First-principles data

With r2SCAN, we obtain for the manganese cobalt germanide Mn$_{2}$Co$_{3}$Ge in P-3m1, trigonal a magnetic moment at the Ge site of -0.06 μB. With r²SCAN+U, we obtain for the sodium lead plutonium chloride Na$_{2}$PbPuCl$_{8}$ in P2/m, monoclinic a magnetic moment at the Pu site of 3.89 μB. Calculations on Ra2NiTaO6 in Fm-3m with r²SCAN+U yield a magnetic moment at the Ni site of 1.56 μB, a magnetic moment at the Ta site of 0.03 μB and a magnetic moment at the O site of -0.10 μB. Calculations on SrCuMgF6 in P-31c with r2SCAN yield a magnetic moment at the Cu site of 0.79 μB. Calculations on the cesium rubidium chromium fluoride CsRb$_{2}$CrF$_{6}$ in P-1, triclinic with r²SCAN+U yield a magnetic moment at the Cr site of 2.42 μB. Calculations on TaMn2Al5 in I4/mmm with r2SCAN yield a magnetic moment at the Ta site of -0.09 μB and a magnetic moment at the Mn site of 2.76 μB. With r²SCAN+U, we obtain for the rubidium molybdenum fluoride Rb$_{3}$MoF$_{6}$ in P2$_{1}$/c, monoclinic a magnetic moment at the Mo site of 1.76 μB. Calculations on the ruthenium tantalum germanide Ru$_{2}$TaGe in I4/mmm, tetragonal with r2SCAN yield a magnetic moment at the Ru site of 0.45 μB.